1. Cr₄GeS₈ in F4̄3m, (100) face, terminated by 2 S, with 2 S and 2 Cr beneath: r²SCAN outer atoms move out from slab middle (S) 0.00 Å
2. CuAu-ordered Ga₂SbAs in P4̄m2, (112) face, Ga₂SbAs-terminated, with Ga₂SbAs beneath, from the bulk band edges: r²SCAN+rVV10 surface ionization energy 4.8 eV
3. ZrNbAu2Ge4 in P4mm: r²SCAN density 10.3 g/cm³
4. RbCeCdSe₃ in Cmcm: r²SCAN+rVV10 energy above hull 8 meV/atom, cohesive energy 4.01 eV/atom, density 5.11 g/cm³
5. CsSr₂TaO₅ in Immm: r²SCAN calculated least direct gap 4.00 eV, calculated band gap with spin-orbit coupling 3.84 eV
6. MnN in F4̄3m: r²SCAN+rVV10 shear modulus 38 GPa, Young's modulus 105 GPa
7. AgInSeS in I2₁2₁2₁, (101) face, Ag-terminated, with S beneath, from the bulk band edges: HSE surface ionization energy 6.1 eV
8. BaP₁₀ in Cmc2₁, C replacing P (CP), 4a (0, 0.45, 0.94): r²SCAN with HSE06 band edges zero phonon line (electron capture at charge 0) 1.26 eV, relaxation energy (electron capture at charge 0) 0.32 eV, mean phonon energy (electron capture at charge 0) 50 meV, lower bound on the Huang Rhys factor (electron capture at charge 0) 6.4, classical barrier to nonradiative capture (electron capture at charge 0) 0.68 eV, emission peak if radiative (electron capture at charge 0) 0.94 eV
9. K₃BAs₂ in C2/c: r²SCAN+rVV10 elastic constant (C11) 35.4 GPa, elastic constant (C12) 12.0 GPa, elastic constant (C13) 16.7 GPa, elastic constant (C22) 31.2 GPa, elastic constant (C23) 13.1 GPa, elastic constant (C33) 33.8 GPa
10. Zr₄CuN₂ in Cmcm: r²SCAN absorption of a small sphere in water (400 to 700 nm) 17 μm²/μm³, absorption of a small sphere in water (700 to 1350 nm) 5.5 μm²/μm³
11. MgZnIn in P63/mmc: r²SCAN wavelength (dip in reflectance) 520 nm, reflectance (dip in reflectance) 81 %
12. CoGa0.233Zr0.767 in Pm-3m, random alloy: r²SCAN mean nearest neighbour distances (Co–Ga) 2.69 Å, mean nearest neighbour distances (Co–Zr) 2.72 Å